Calculations on CuZn2AlSe4 (I-42m) (at 600 K) with r2SCAN yield a lattice component of thermal conductivity (κl) of 3.7 W/m·K, a lattice thermal conductivity without isotope scattering of 3.7 W/m·K, a κ_lat (grain size 100 nm) of 2.2 W/m·K, a lattice contribution to the thermal diffusivity of 2.0 mm²/s, a constant-volume heat capacity of 1.84 MJ/(m³ K) and a heat-capacity-weighted relative anharmonic linewidth (% of phonon frequency) of 3.6.
With r2SCAN+D4+SOC, we obtain for the neutral point defect Vac_Ag (4-fold site) in tetragonal Ag₃InLa₂Zn₄ (P4̄m2) (30-atom host supercell) an average DOS within approximately ±0.4 eV of the Fermi level of 0.655 states/eV per atom.